Calculated properties

AgCu2SbS4 (I-42m), Sb-on-Cu antisite, in the growth that favours it most by r²SCAN with HSE06 band edges (remark: further charges may be stable) => formation energy with Fermi level at valence band top (charge +2) 1.44 eV
Hf-Ga-Al compound Hf2GaAl6 (C2/m) by r2SCAN => colour CIELAB (L*) 83, colour CIELAB (a*) 0.00, colour CIELAB (b*) -1, colour CIELAB (C*) 1
Rh4GeSi3 (Pm) by r2SCAN (remark: metallic, and in good metals electrons carry most of the heat) => bulk over shear modulus 2.13, longitudinal sound speed 6.22 km/s, transverse sound speed 3.34 km/s, mean sound speed 3.73 km/s, Debye temperature 461 K, minimum lattice thermal conductivity 1.2 W/(m K)
Ag3CrBr2F6 (P-1) by r²SCAN+U => plasma frequency 1.02 eV, rms Fermi velocity 1.62 ×10⁵ m/s, resistivity times mean free path 81.7 ×10⁻¹⁶ Ω m², lowest plasma frequency 0.70 eV, highest plasma frequency 1.30 eV, resistivity times mean free path along best axis 53.2 ×10⁻¹⁶ Ω m²
a-Mg0.6Si0.4O1.02N0.25/4H-SiC interface by r²SCAN with hybrid band edges (remark: a learned potential made the glass) => hole barrier 1.325 eV
LuRuO4 (lutetium ruthenium oxide) (P21/c) by r2SCAN => mean Bader charge (Lu) 2.25 e, mean Bader charge (Ru) 2.16 e, mean Bader charge (O) -1.10 e
Cr-Mn-Pt compound CrMn2Pt (P4/mmm) by r²SCAN with spin–orbit coupling => magnetic anisotropy constant 12.0 MJ/m³, magnetic anisotropy energy 1.4 meV per magnetic atom, magnetic anisotropy field 37 T, magnetic hardness parameter 4.79, bound on the energy product 131 kJ/m³, spin magnetisation 0.81 T
La-Mg-Au-Zn compound LaMg2Au2Zn2 (R-3m) by r2SCAN => interband ε2 (0.5 eV) 62, interband ε2 (0.75 eV) 45, interband ε2 (1 eV) 25, interband ε2 (1.25 eV) 18, interband ε2 (1.5 eV) 12, interband ε2 (2 eV) 11
GaAlS3 (gallium aluminum sulfide) (Cmc21), -0.75% biaxial strain in the (010) plane by r²SCAN+D3(BJ) => volume 19 Å³/atom
Tl3MgNi2F9 (thallium magnesium nickel fluoride) (P-3m1) by r²SCAN+U shifted to the HSE06 gap => onset of direct absorption at 1 per μm 4.85 eV, calculated onset above band gap 0.19 eV, onset of direct absorption at 10 per μm 4.94 eV, direct absorption at 589 nm 0.00 per μm, efficiency of an ideal solar cell 0.5 μm thick by direct absorption 0.0 %
LiIrGe2O6 (R3) by r2SCAN => density 7.611 g/cm³, mean distance to the nearest neighbour 1.889 Å, lattice constant a 5.022 Å, lattice constant c 13.20 Å, mean distance from the Ge site to its 6 nearest neighbours 1.941 Å
Ho-Au compound HoAu3 (Pmmn) by r2SCAN => interband ε2 (3 eV) 6.9, interband ε2 (5 eV) 7.2
Re2MoS3Se2Te (Cm) by GW (G0W0@r²SCAN) => calculated band gap 0.4 eV
W-Rh-Pt compound WRhPt4 (Pmmm) by r2SCAN => colour CIELAB (L*) 86, colour CIELAB (a*) 0.00, colour CIELAB (b*) 1, colour CIELAB (C*) 1
Ca7H12Cl2 (P-6), holes by HSE06 with spin–orbit coupling => Seebeck coefficient at 900 K (doping 1e+18 per cm³) 826 μV/K, Seebeck coefficient at 900 K (doping 1e+19 per cm³) 628 μV/K, Seebeck coefficient at 900 K (doping 1e+20 per cm³) 429 μV/K, Seebeck coefficient at 900 K (doping 1e+21 per cm³) 229 μV/K
MoO2 (molybdenum(IV) oxide) (R3m), at 600 K by r²SCAN+U+rVV10 => frequency below which heat is carried (50%) 117 cm-1, frequency below which heat is carried (90%) 279 cm-1
Er2CoSi2 (erbium cobalt silicide) (C2/m) by r2SCAN => unscreened plasma energy of free electrons 1.69 eV, least unscreened plasma energy over polarisations 1.12 eV, lowest plasmon 16.38 eV, sunlight absorbed by an opaque piece 51 %, daylight through a 10 nm film 30 %, width of hyperbolic range 0.00 eV
Co2MnGe(111) on Cs2SnCl6(111) by r²SCAN+rVV10 (remark: this method failed a lab check: work of separation) => work of separation 1.49 J/m²
Au-Zn-Ga compound AuZn6Ga (P-1) by r2SCAN => field gradient Vzz (Ga) 12.8 ×10²¹ V/m², field gradient's asymmetry (Ga) 0.13, quadrupole coupling size (Ga) 52.8 MHz, highest NQR line (Ga) 26.5 MHz
NaMgZnBeScSe5 (Pm) by HSEsol => formation energy -1.3 eV/atom
MnCu6Ga (P-6m2) by r2SCAN => net magnetic moment 0.0 μB/atom
LiTl3Pa2Te6 (lithium thallium protactinium telluride) (C2/m) by r²SCAN+rVV10 => mean electron effective mass 7.60 m_e
ZnFe3O(PO4)3 (P21/m) by r²SCAN+U => magnetisation 0.25 T
amorphous Sr39Ta31Zr30 oxide by r²SCAN+rVV10 (remark: a learned potential made the glass) => electronic dielectric constant 3.76, static dielectric constant 16.8